Simulation summary

## CaAu5Zn (I-4m2)
HSE06 hybrid DFT results
remark: doubtful
mean density of states in a window of roughly ±0.2 eV centred on E_F: 0.320 states/eV per atom

## Ca3Cu2Ag4 (C2/m, no. 12)
r2SCAN meta-GGA results
energy width ΔE of the hyperbolic window: 0.00 eV
mean imaginary part of the interband dielectric function from 800 to 2500 nm: 25

## Fe3GaVO8 (Cm, no. 8)
r2SCAN+U results
bulk modulus B: 165 GPa

## SiAsS (P-1, no. 2)
HSE06 + spin-orbit coupling results
carrier concentration n = p in the undoped material at 900 K: 8e+14 cm⁻³

## barium hexatitanate (P-1, no. 2), at 300 K
r2SCAN meta-GGA results
median phonon mean free path for heat conduction: 27 nm
median v_g (heat carriers): 3.0 km/s
median τ_ph (heat carriers): 8.5 ps

## La3Pd2Sn2 (Pbcm, no. 57), 119Sn Mössbauer spectroscopy
r2SCAN meta-GGA results
average isomer shift relative to CaSnO3 or SnO2: 1.74 mm/s

## Cs2As2OF10 (P21/m)
r2SCAN meta-GGA results
n-type DOS effective mass: 0.95 m0
N_C (300 K): 2.3e+19 cm⁻³
E_CB2 − E_CB1: 0.38 eV
m*_DOS,h: 26 m0
valence band effective density of states N_v at room temperature: 3.2e+21 cm⁻³
VB1–VB2 splitting: 0.00 eV

## orthorhombic lithium titanyl phosphate
r2SCAN meta-GGA results
elastic tensor component C44: 75.0 GPa
elastic tensor component C55: 76.5 GPa
elastic tensor component C66: 51.0 GPa

## Nb2F13 (P-1, no. 2)
r2SCAN + spin-orbit coupling results
magnetic anisotropy constant K: 0.010 MJ/m³
MAE: 0.013 meV per magnetic atom
magnetic polarization J (spin only): 0.06 T

## Cu2NpCl6 (P21/c)
r2SCAN+rVV10 results
electron effective mass at 4° from the a axis: 9.7 m0
effective mass of electrons at an angle of 4° to the normal of the ab plane: 50 m0

## In2UBr6 (P2_1/c, no. 14)
r2SCAN+U shifted to the HSE06 gap results
calculated offset of the absorption onset above the band gap: 0.06 eV
E_onset (direct absorption, α = 10/μm): 4.67 eV
α_direct at λ = 589 nm: 0.00 per μm

## Ba3Si2P4 (C2/c, no. 15), conduction-band electrons
HSE06 + spin-orbit coupling results
maximum PF/τ at room temperature: 8.2 ×10¹⁰ W/(m K² s)
maximum PF/τ at 600 K: 23 ×10¹⁰ W/(m K² s)
maximum PF/τ at 900 K: 37 ×10¹⁰ W/(m K² s)

## Ni2BeB3 (Cmcm, no. 63)
r2SCAN meta-GGA results
bulk modulus B: 227 GPa

## interface of InAs0.1875P0.5Sb0.3125 with GaSb, pseudomorphic on GaSb(001)
HSE06 + spin-orbit coupling results
CBM of the second layer relative to the first layer: 0.541 eV
VBM of the first layer relative to the second layer: -0.464 eV
calculated band gap E_g of the first layer: 0.512 eV
calculated band gap E_g of the second layer: 0.589 eV

## P4/mmm FePt(101) on Fm-3m Rb2S(111)
r2SCAN+rVV10 results
shortest nearest-neighbour distance across the interface: 2.43 Å
interfacial dipole: 4.15 eV

## KNiPuBr6 (P-31c, no. 163)
r2SCAN+U results
VBM-referenced center of mass of the occupied Pu 5f partial DOS: -0.60 eV
electron occupation of the 4p subshell per bromine atom: 5.4
VBM-referenced center of mass of the occupied Br 4p partial DOS: -2.08 eV

## CdPbTe2 (P4/mmm, no. 123)
optB88-vdW results
cell volume per atom: 32.0 Å^3/atom

## copper germanate (P2_1/c, no. 14), at 600 K
r2SCAN meta-GGA results
grain-interior phonon thermal conductivity parallel to a at 100 nm grain size: 4.0 W m-1 K-1
intragranular κ_lat along the b axis (grain size 100 nm): 4.4 W m-1 K-1
c-axis lattice thermal conductivity of a single 100 nm grain: 5.2 W m-1 K-1

## CsAgOsBr6 (P312, no. 149)
r2SCAN+rVV10 results
magnitude of the spin contribution to the osmium magnetic moment in the presence of SOC: 1.08 μ_B

## ZrTiSe2H2Br2 (R3m), -2.25% biaxial strain in the (0001) plane
r2SCAN+D3(BJ) results
strain energy E_s: 12.23 meV atom⁻¹
mean biaxial stress (tension positive): -4.994 GPa

## BaSr2Pb3Se5S (P1, no. 1)
DFT (PBEsol) results
bulk modulus B: 49 GPa

## sapphire (alumina), point defect Si_O
r2SCAN with HSE06 band edges results
remark: further charges may be stable
E(0/-) - E_VBM: 5.63 eV
E_CBM - E(0/-): 2.47 eV
E(-/2-) - E_VBM: 6.79 eV
E_CBM - E(-/2-): 1.30 eV

## NbSn5 (Pmma, no. 51)
r2SCAN+SOC results
mean density of states in a window of roughly ±0.4 eV centred on E_F: 0.432 states/eV per atom

## TiW7 (R-3m, no. 166)
r2SCAN meta-GGA results
bulk modulus B: 291 GPa